Calculated properties

We ran r²SCAN+rVV10 shifted to the HSE06 gap on orthorhombic BaYCuTeS2 (Cmcm) and found that its calculated onset above band gap is 1.03 eV, its onset of direct absorption at 10 per μm is 3.41 eV, its direct absorption at 589 nm is 0.61 per μm and its efficiency of an ideal solar cell 0.5 μm thick by direct absorption is 12.5 %.
We ran r²SCAN+rVV10 shifted to the HSE06 gap on LiBaInSb2 (I-4m2) and found that its calculated onset above band gap is 0.22 eV, its onset of direct absorption at 10 per μm is 1.63 eV, its direct absorption at 589 nm is 36 per μm and its efficiency of an ideal solar cell 0.5 μm thick by direct absorption is 10.8 %.